Computed values

[r²SCAN+rVV10 with HSE06 band edges] SrCa8As6 [R-3], Mn on Ca's site, site 18f at 0.0 0.34 0.78, in the growth that favours it most (remark: further charges may be stable): formation energy in the -1 charge state with the Fermi level at the valence band maximum = 2.46 eV
[r²SCAN+rVV10 with HSE06 band edges] orthorhombic BaCaMgAsP [Cmc21], O replacing As (OAs), under the most favorable growth conditions for the defect (remark: further charges may be stable): formation energy in the +1 charge state with the Fermi level at the valence band maximum = 1.18 eV, formation energy in the 0 charge state with the Fermi level at the valence band maximum = 2.47 eV
[r²SCAN with HSE06 band edges] Al2S3 [I41/amd], O on S's site, site 16h at 0 0.01 0.08, in the growth that favours it most: formation energy in the 0 charge state with the Fermi level at the valence band maximum = 0.87 eV
[r²SCAN+rVV10 with HSE06 band edges] orthorhombic Sr3AlSb3 [Cmce], O replacing Sb (OSb), at (0, 0.21, 0.39), Wyckoff 8f, defect E_form minimized over allowed chemical potentials: formation energy in the +1 charge state with the Fermi level at the valence band maximum = 1.40 eV, formation energy in the -1 charge state with the Fermi level at the valence band maximum = 2.88 eV
[r²SCAN with HSE06 band edges] tetragonal SrCu2O2 [I41/amd], native O interstitial (O_i), under the most favorable growth conditions for the defect: formation energy in the -1 charge state with the Fermi level at the valence band maximum = 2.77 eV, formation energy in the -2 charge state with the Fermi level at the valence band maximum = 5.38 eV
[r²SCAN+rVV10 with HSE06 band edges] triclinic In3AsSe6 [P-1], Sn replacing As (SnAs), under the most favorable growth conditions for the defect: formation energy in the +1 charge state with the Fermi level at the valence band maximum = -0.25 eV, formation energy in the 0 charge state with the Fermi level at the valence band maximum = 0.52 eV, formation energy in the -1 charge state with the Fermi level at the valence band maximum = 1.30 eV
[r²SCAN+rVV10 with HSE06 band edges] monoclinic Mg3TeSe2 [Cc], native Se interstitial (Se_i), under the most favorable growth conditions for the defect: formation energy in the +2 charge state with the Fermi level at the valence band maximum = 1.07 eV, formation energy in the +1 charge state with the Fermi level at the valence band maximum = 1.63 eV, formation energy in the 0 charge state with the Fermi level at the valence band maximum = 2.32 eV, formation energy in the -1 charge state with the Fermi level at the valence band maximum = 5.04 eV, formation energy in the -2 charge state with the Fermi level at the valence band maximum = 7.52 eV
[r²SCAN with HSE06 band edges] luzonite Ga3AlAs4 [P-43m], Mg replacing Al (MgAl), under the most favorable growth conditions for the defect: formation energy in the 0 charge state with the Fermi level at the valence band maximum = 1.15 eV, formation energy in the -1 charge state with the Fermi level at the valence band maximum = 1.20 eV